First-principles data

| compound | symmetry | case | method | result |
|---|---|---|---|---|
| PdAuCu3 | C2/c | shear strain of +4.5% between the [010] and [100] directions | r²SCAN+SOC | density of states within about 0.2 eV of the Fermi level 0.297 states/eV per atom |
| ZrPd5Ga | P4/mmm | - | SG4 | density of states within about 0.2 eV of the Fermi level 0.177 states/eV per atom; shear modulus (Hill average) 74.31 GPa; Young's modulus (Hill average) 195.4 GPa; elastic constant C11 253.1 GPa; elastic constant C12 140.1 GPa; elastic constant C13 136.7 GPa |